B27 titanium monosilicide
functional: DFT (LDA)
unit cell volume: 113.7 Å³
number of formula units Z: 4

Ruddlesden–Popper Li2SrTa2O7 (space group No. 63)
functional: DFT (r2SCAN)
unit cell volume: 564.0 Å³
number of atoms in the cell: 48